Calculated properties

Crystal  Symmetry  Functional  Result
MgO  P63mc, no. 186  DFT-PBEsol  volume of the conventional unit cell 95.38 Å³; number of atoms in the cell 8; volume per atom 11.92 Å³
Ni2LaSbAs  P4/nmm, no. 129  DFT-r2SCAN  volume of the conventional unit cell (10 atoms) 187.0 Å³; volume per atom 18.70 Å³
2H-WS2  -  vdW-DF3-opt2  volume of the conventional unit cell (Z = 2) 107.2 Å³; volume per atom 17.86 Å³
In2Sc3Y3  Pmmm, no. 47  DFT-r2SCAN  volume of the conventional unit cell (8 atoms) 208.7 Å³
HfTiZnCu  P4mm  DFT (LDA)  volume of the conventional unit cell (Z = 1) 60.82 Å³; volume per atom 15.20 Å³
ZrPt2Ge3  Pm  DFT-PBEsol  volume of the conventional unit cell (Z = 1) 113.1 Å³
tetragonal zircon VBiO4  I41/amd, no. 141  PET-OMat-S (machine-learned potential)  volume of the conventional unit cell (24 atoms) 356.6 Å³
Sr4NBiO  I4mm, no. 107  MACE-MPA-0+D3(BJ) (machine-learned potential)  volume of the conventional unit cell 375.5 Å³; number of atoms in the cell 14; volume per atom 26.82 Å³
Pb2Si3C3  Pm, no. 6  MS-B86bl  volume of the conventional unit cell (Z = 1) 130.9 Å³; volume per atom 16.37 Å³
ZnPt4La  F-43m, no. 216  optB88-vdW  volume of the conventional unit cell (24 atoms) 455.2 Å³; volume per atom 18.97 Å³
CuNb2  P63/mmc, no. 194  mBEEF  volume of the conventional unit cell (6 atoms) 93.85 Å³
AlScN2  R-3m, no. 166  DFT-r2SCAN  volume of the conventional unit cell (hexagonal axes) 117.6 Å³; number of formula units Z 3
Cs3RbBr4  Cmmm  DFT-r2SCAN  volume of the conventional unit cell 754.0 Å³; number of formula units Z 2; volume per atom 47.12 Å³
Zn2PtCo2  I4/mmm, no. 139  DFT-r2SCAN  volume of the conventional unit cell 127.4 Å³; number of atoms in the cell 10
zinc-blende BeS  F-43m  r2SCAN+rVV10  volume of the conventional unit cell (Z = 4) 114.7 Å³
ZnMgO2  R-3m, no. 166  DFT-PBE  volume of the conventional unit cell (hexagonal axes) 118.7 Å³; number of formula units Z 3
Sb2S3  R-3m, no. 166  PBE+D3  volume of the conventional unit cell (hexagonal axes) 366.1 Å³; number of formula units Z 3; volume per atom 24.40 Å³
Rh2NiCu  Cm  DFT-PBEsol  volume of the conventional unit cell (Z = 2) 98.68 Å³; volume per atom 12.33 Å³
WMo2ReS8  Pm  PBE+D3(BJ)  volume of the conventional unit cell 204.3 Å³; number of formula units Z 1; volume per atom 17.03 Å³
ZrSe2  P42/nmc, no. 137  GFN1-xTB (tight binding)  volume of the conventional unit cell 143.0 Å³; number of formula units Z 2
GeSe2  I-42d, no. 122  DFT-r2SCAN  volume of the conventional unit cell 337.5 Å³; number of atoms in the cell 12; volume per atom 28.13 Å³
Ni3AuSe  Pm-3m  DFT-PBEsol  volume of the conventional unit cell (5 atoms) 76.99 Å³
Cd2Ca3  P-3m1, no. 164  DFT-PBEsol  volume of the conventional unit cell (5 atoms) 157.0 Å³; volume per atom 31.39 Å³
zincblende MgTe  -  TM  volume of the conventional unit cell 265.1 Å³; number of formula units Z 4; volume per atom 33.13 Å³